Simulation summary

When Ra₂CeReO₆ (Fm-3m) is calculated with r2SCAN+U, the magnetic moment is 0.00 μB/formula unit.
We ran r2SCAN on HfTaC₂ (Fd-3m) and found that its magnetic moment is 0.00 μB/formula unit.
When TlVBr2F (P4/mmm) is calculated with r2SCAN+U+rVV10, the magnetic moment is 0.00 μB/formula unit.
When TiCr₃O₆ (R3) is calculated with r2SCAN (remark: another spin order may be lower), the magnetic moment is 2.0 μB/formula unit.
We ran RS-DDH on FrOsF₆ (R-3m) (remark: other calculations of this phase find no net moment) and found that its magnetic moment is 3.00 μB/formula unit.
When Cd(OH)F (Pnma) is calculated with r2SCAN+rVV10, the magnetic moment is 0.00 μB/formula unit.
We ran PBEsol on SrIr₂O₆ (P-31m) (remark: other calculations of this phase find no net moment) and found that its magnetic moment is 1.27 μB/formula unit.
We ran r2SCAN on Li₄PdSn (P3m1) and found that its magnetic moment is 0.00 μB/formula unit.
When Li2BaGeS4 (I-42m) is calculated with r2SCAN+rVV10, the magnetic moment is 0.00 μB/formula unit.
When Tl₂Ag₂ThTe₄ (C2/m) is calculated with r2SCAN+rVV10, the magnetic moment is 0.00 μB/formula unit.
We ran PBE on TbTe (I4/mmm) (remark: not the ground state) and found that its magnetic moment is 0.00 μB/formula unit.
When Sn₂S₃ (P6₃/mmc) is calculated with vdW-DF-cx, the magnetic moment is 0.00 μB/formula unit.
When Li₅SbO₅ (C2/c) is calculated with r2SCAN, the magnetic moment is 0.00 μB/formula unit.
When La₇ScNb₂₄O₇₂ (P1) is calculated with r2SCAN, the magnetic moment is 0.00 μB/formula unit.
When La2NiCoO6 (P21/c) is calculated with r2SCAN+U, the magnetic moment is 3.0 μB/formula unit.
We ran r2SCAN+rVV10 on Y₃Tl₅ (Cmcm) and found that its magnetic moment is 0.00 μB/formula unit.
When Na₂OsNbO₆ (C2/m) is calculated with r2SCAN, the magnetic moment is 0.00 μB/formula unit.
We ran PBE on perite (PbBiO₂Cl) and found that its magnetic moment is 0.00 μB/formula unit.
When HfTi₃O₈ (P-4m2) is calculated with HSE06, the magnetic moment is 0.00 μB/formula unit.
We ran r2SCAN on EuBN2 (R-3c) and found that its magnetic moment is 6.0 μB/formula unit.
When VMo2GaB4 (Pmmm) is calculated with r2SCAN, the magnetic moment is 0.00 μB/formula unit.
We ran PBEsol on CoPt (P2/m) (remark: another spin order may be lower) and found that its magnetic moment is 2.16 μB/formula unit.
When ZrN (P6₃/mmc) is calculated with LDA, the magnetic moment is 0.00 μB/formula unit.
When YPtAs (P6₃/mmc) is calculated with r2SCAN, the magnetic moment is 0.00 μB/formula unit.